* Mg5RhAg in P4/mmm, #123: r2SCAN meta-GGA absorption cross section per unit volume of a small sphere in water from 400 to 700 nm 20 μm²/μm³, absorption cross section per unit volume of a small sphere in water from 700 to 1350 nm 3.1 μm²/μm³